Simulation summary

r2SCAN+rVV10 predicts that Ca2AuSb (Amm2) has a states at the Fermi level per eV per atom of its element (Ca 3d) of 0.24, a states at the Fermi level per eV per atom of its element (Au 5d) of 0.020, a states at the Fermi level per eV per atom of its element (Sb 5s) of 0.003 and a states at the Fermi level per eV per atom of its element (Sb 5p) of 0.27.

DFT-r2SCAN predicts that Y2NiIr3Ge4 (P-4m2) has a states at the Fermi level per eV per atom of its element (Y 4d) of 0.60, a states at the Fermi level per eV per atom of its element (Ni 3d) of 0.43, a states at the Fermi level per eV per atom of its element (Ir 5d) of 0.44, a states at the Fermi level per eV per atom of its element (Ge 4s) of 0.025 and a states at the Fermi level per eV per atom of its element (Ge 4p) of 0.30.

DFT-r2SCAN predicts that SrGaTeO5 (C2/c) has a states at the Fermi level per eV per atom of its element (Sr 4d) of 0.009, a states at the Fermi level per eV per atom of its element (Ga 4s) of 0.006, a states at the Fermi level per eV per atom of its element (Ga 4p) of 0.021, a states at the Fermi level per eV per atom of its element (Te 5s) of 0.19, a states at the Fermi level per eV per atom of its element (Te 5p) of 0.026 and a states at the Fermi level per eV per atom of its element (O 2p) of 0.072.

DFT-r2SCAN gives Ni2RhInB (P4/mmm) a states at the Fermi level per eV per atom of its element (Ni 3d) of 0.71, a states at the Fermi level per eV per atom of its element (Rh 4d) of 0.73, a states at the Fermi level per eV per atom of its element (In 5s) of 0.022, a states at the Fermi level per eV per atom of its element (In 5p) of 0.41 and a states at the Fermi level per eV per atom of its element (B 2p) of 0.30.

DFT-r2SCAN predicts that SrPd2Sb2 (P4/nmm) has a states at the Fermi level per eV per atom of its element (Sr 4d) of 0.33, a states at the Fermi level per eV per atom of its element (Pd 4d) of 0.28, a states at the Fermi level per eV per atom of its element (Sb 5s) of 0.050 and a states at the Fermi level per eV per atom of its element (Sb 5p) of 0.47.

DFT-r2SCAN gives La3Ni4Cu2 (C2/m) a states at the Fermi level per eV per atom of its element (La 5d) of 0.70, a states at the Fermi level per eV per atom of its element (La 4f) of 0.049, a states at the Fermi level per eV per atom of its element (Ni 3d) of 0.57 and a states at the Fermi level per eV per atom of its element (Cu 3d) of 0.11.

DFT-r2SCAN predicts that Sr2Cu5Al5 (Pmmm) has a states at the Fermi level per eV per atom of its element (Sr 4d) of 0.54, a states at the Fermi level per eV per atom of its element (Cu 3d) of 0.11 and a states at the Fermi level per eV per atom of its element (Al 3p) of 0.43.

DFT-r2SCAN predicts that CaAsP2 (P-1) has a states at the Fermi level per eV per atom of its element (Ca 3d) of 0.002, a states at the Fermi level per eV per atom of its element (As 4s) of 0.00, a states at the Fermi level per eV per atom of its element (As 4p) of 0.005 and a states at the Fermi level per eV per atom of its element (P 3p) of 0.006.